Calculated properties

r²SCAN+D3(BJ)-ATM run on C4H12Br2CuN20 (space group P4nc), on the lattice of C4H12Cl2CuN20 finished: net spin moment = 0.03 μ_B/atom
DFT-r2SCAN run on Au3PdSr3 (space group C2/m, #12) finished: ⟨V_Bader⟩(Sr) = 20.4 Å3, ⟨V_Bader⟩(Pd) = 26.9 Å3, ⟨V_Bader⟩(Au) = 34.9 Å3